Calculated properties

Cs3Pb2F11 in I4/mmm; DFT-PBEsol; theoretical density 4.71 g cm⁻³
NbTiMo in I4mm; DFT-r2SCAN; N(E) within ~0.2 eV of E_F 1.329 states/eV per atom; average band velocity magnitude at E_F 3.232 10⁵ m/s
RbNbOCl4 in C2; r²SCAN+rVV10; maximum electromechanical coupling coefficient k_t² 31.8 %; highest longitudinal piezoelectric charge constant 23.3 pC/N; maximum longitudinal piezoelectric stress coefficient 1.11 C/m2; maximum effective transverse piezoelectric coefficient e31,f 0.38 C/m2; g_33,max 319.4 mV m/N; maximum energy harvesting figure of merit e31,f²/ε 2.3 GPa
FeI2 in P-3m1; rev-vdW-DF2; largest atomic spin magnetic moment 3.339 μ_B [experimental value: ordered moment = 3.7 μB (CdI2 type, for Fe)]
LaCuZnAs2 in P3m1; DFT-r2SCAN; r2SCAN-calculated ε_inf 17.22
AgIr2S4 in Fd-3m; DFT-PBEsol; theoretical density 8.14 g cm⁻³; density of states at the Fermi energy 0.68 per eV per atom
RuOsAl2 in Fm-3m; DFT-PBEsol; magnetic moment per atom 0.00 Bohr magnetons per atom
Pt2CuIn in P4/mmm; DFT-PBEsol; wavenumber of the lowest-lying optical phonon at the Brillouin zone centre (negative if imaginary) 98.68 cm⁻¹
CdTe, (001)-plane biaxial strain: +1.5%, cell clamped out of plane; DFT (LDA); calculated direct gap E_g,dir 0.477 eV [experimental value: unstrained CdTe (F-43m): band gap = 1.49 eV (300 K)]
ordered Ga0.25Al0.75N in I-42m, -4.5% biaxial strain parallel to (100); DFT-PBEsol (remark: doubtful); directionally averaged hole effective mass (harmonic mean) 0.637 mₑ
Hg2AuNbF6 in P312; DFT-r2SCAN; lowest plasma energy E_p over electric-field directions 0.12 eV; solar absorptance of a flat surface 40 %; negative of the ratio of the real to the imaginary part of the permittivity at 633 nm 6.90; reflectivity at 633 nm 66 %; light transmittance τ_v of a layer of thickness 10 nm under daylight illumination 92 %
TiWN in P3m1; PET-MAD-S 1.6 (machine-learned potential); enthalpy of formation -0.86 eV/atom